Task: estimate the PET-OMat-S+D3(BJ) (machine-learned potential) result for ordered Al₀.₇₅In₀.₂₅Br₃ in #5.
Answer: volume of the unit cell (32 atoms) 904.8 Å³

Task: estimate the r2SCAN result for Ag₃PSe₄ in #31.
Answer: volume of the unit cell 390.1 Å³ and number of formula units Z 2

Q: What does PBEsol give for Sc3VN4 in Cmmm?
A: The volume of the unit cell (16 atoms) is 164.7 Å³.

Task: estimate the PET-OMat-S (machine-learned potential) result for CoRuWSi₃ in #25.
Answer: volume of the unit cell (6 atoms) 89.04 Å³

Q: What does MS2 give for GeSi₅C₅Sn in #146?
A: The volume of the unit cell (hexagonal axes) is 452.5 Å³ and the number of formula units Z is 3.

Q: What does SevenNet-0 (machine-learned potential) give for AlCd₃Ni₃As in #25?
A: The volume of the unit cell is 127.9 Å³ and the number of formula units Z is 1.

Task: estimate the PBEsol result for In₂Mg₅Sr in #71 (remark: doubtful: it relaxed to a cell whose proportions differ from the given one's by over 8%).
Answer: volume of the unit cell 415.4 Å³ and number of atoms in the cell 16

Q: What does PBEsol give for Hf2GaC in Cmcm?
A: The volume of the unit cell (16 atoms) is 254.4 Å³ and the volume per atom is 15.90 Å³.

Q: What does r2SCAN+rVV10 give for Ti3Ru in Immm?
A: The volume of the unit cell is 124.3 Å³ and the number of atoms in the cell is 8.

Q: What does r2SCAN give for Ir4Cu2Ga9 in P-4c2?
A: The volume of the unit cell is 936.6 Å³ and the number of formula units Z is 4.

Q: What does PBEsol+U give for Mg10GdY in C2/m?
A: The volume of the unit cell (Z = 2) is 579.1 Å³.

Task: estimate the r2SCAN+rVV10 result for Se₅S in #5.
Answer: volume of the unit cell 317.5 Å³ and number of atoms in the cell 12

Q: What does PBEsol give for SiWSe₅ in #107?
A: The volume of the unit cell is 579.3 Å³, the number of atoms in the cell is 14 and the volume per atom is 41.38 Å³.

Q: What does r2SCAN give for Pd2AgBi in Fm-3m?
A: The volume of the unit cell (Z = 4) is 290.9 Å³ and the volume per atom is 18.18 Å³.

Task: estimate the r2SCAN result for MgPH in C2.
Answer: volume of the unit cell (12 atoms) 207.5 Å³ and volume per atom 17.29 Å³

Task: estimate the r2SCAN result for Al₃InP₃Sb in #38.
Answer: volume of the unit cell (16 atoms) 380.5 Å³

Task: estimate the PET-OMat-S (machine-learned potential) result for rock-salt LuSe in Fm-3m.
Answer: volume of the unit cell 179.1 Å³, number of atoms in the cell 8 and volume per atom 22.38 Å³

Task: estimate the r2SCAN+rVV10 result for CuCa in #194.
Answer: volume of the unit cell 209.4 Å³, number of formula units Z 4 and volume per atom 26.18 Å³

Task: estimate the PBE result for PdRuZrSi₂ in #119.
Answer: volume of the unit cell (10 atoms) 157.2 Å³

Task: estimate the r2SCAN+U result for CrSO₄F in #82.
Answer: volume of the unit cell 146.2 Å³ and number of atoms in the cell 14

Q: What does r2SCAN give for Lu2Si2O7 in Fd-3m?
A: The volume of the unit cell (88 atoms) is 865.0 Å³.

Task: estimate the MACE-MPA-0 (machine-learned potential) result for Mo₃CrV₈ in #12.
Answer: volume of the unit cell (24 atoms) 334.6 Å³

Task: estimate the r2SCAN result for CsCu2GeF8 in C2/m.
Answer: volume of the unit cell (Z = 2) 359.5 Å³

Task: estimate the PBE result for HfGeO₄ (hafnium germanate) in #113.
Answer: volume of the unit cell (Z = 2) 134.7 Å³

Task: estimate the PBEsol result for SiSe2 in I-42d.
Answer: volume of the unit cell 305.2 Å³, number of formula units Z 4 and volume per atom 25.43 Å³

Task: estimate the PBE result for Ga₂MgY₂ in #127.
Answer: volume of the unit cell 235.0 Å³ and number of formula units Z 2

Q: What does r2SCAN give for Ba3CaCe4P8 in R-3m?
A: The volume of the unit cell (hexagonal axes) is 1348 Å³ and the number of formula units Z is 3.

Q: What does PBE+D3 give for D022 TaAl3 in I4/mmm?
A: The volume of the unit cell is 123.2 Å³ and the number of formula units Z is 2.

Task: estimate the TPSS result for Sc₄NO₃ in #221.
Answer: volume of the unit cell 89.21 Å³, number of formula units Z 1 and volume per atom 11.15 Å³

Q: What does optPBE-vdW give for SnIn₂C in #194?
A: The volume of the unit cell (Z = 2) is 167.8 Å³ and the volume per atom is 20.97 Å³.

Q: What does PET-OMat-S (machine-learned potential) give for Mo₂TiN₃ in #194?
A: The volume of the unit cell is 119.5 Å³, the number of formula units Z is 2 and the volume per atom is 9.960 Å³.

Q: What does r2SCAN+U give for CrLi₂F₄ in #124?
A: The volume of the unit cell is 199.1 Å³, the number of formula units Z is 2 and the volume per atom is 14.22 Å³.